Formula & Space group & Theory & Result \\
\hline
Ge2 Ni3 Zn3 & Pmm2 & vdW-DF-C09 & unit-cell volume 102.2 Å³; number of formula units Z 1; volume per atom 12.77 Å³ \\
trigonal rubidium hexafluorogermanate & - & PBE & unit-cell volume (9 atoms) 152.5 Å³ \\
Co1 Cu8 Pt4 Rh1 & P2/m & MACE-MPA-0 (machine-learned potential) & unit-cell volume 187.7 Å³; number of atoms in the cell 14; volume per atom 13.41 Å³ \\
Ir5 La2 P2 & P4/mmm & r2SCAN & unit-cell volume 158.0 Å³; number of formula units Z 1 \\
Ba4 Cu2 O9 Sc2 & Fmmm & r2SCAN & unit-cell volume 1088 Å³; number of atoms in the cell 68; volume per atom 16.00 Å³ \\
Ba4 Bi2 Hg1 & I4/mcm & r²SCAN+rVV10 & unit-cell volume (28 atoms) 1184 Å³ \\
Ir2 Mg1 Sc3 & P4/mmm & PBEsol & unit-cell volume (6 atoms) 113.7 Å³ \\
wurtzite AlAs & P63mc & LAK & unit-cell volume 94.22 Å³; number of atoms in the cell 4 \\
Ga1 Nb1 Pt6 & P4/mmm & PBEsol & unit-cell volume (8 atoms) 120.8 Å³ \\
Bi4 Ni1 & P4/nbm & PET-OMat-S (machine-learned potential) & unit-cell volume (Z = 2) 274.3 Å³; volume per atom 27.43 Å³ \\
As1 Ge1 Te2 Ti2 & P$\bar{4}$m2 & rVV10 & unit-cell volume (6 atoms) 134.4 Å³ \\
C1 Fe2 Ge2 Sc1 Y1 & Cm & PET-OMat-S (machine-learned potential) & unit-cell volume (14 atoms) 215.1 Å³ \\